DFT results

At the r2SCAN level, Ba2YTaO6 (Fm-3m) shows a bulk-to-shear modulus ratio of 1.72, a vl of 6.17 km s⁻¹, a vt of 3.53 km s⁻¹, an average elastic wave velocity vm of 3.92 km s⁻¹, a Debye temp. of 472 K and a lower limit of lattice thermal conductivity of 1.2 W/mK.

According to r2SCAN, tetragonal B4 Ce1 Os4 (P4_2/n) has a bulk-to-shear modulus ratio of 2.06, a vl of 5.71 km s⁻¹, a vt of 3.10 km s⁻¹, an average elastic wave velocity vm of 3.46 km s⁻¹, a Debye temp. of 442 K and a lower limit of lattice thermal conductivity of 1.2 W/mK.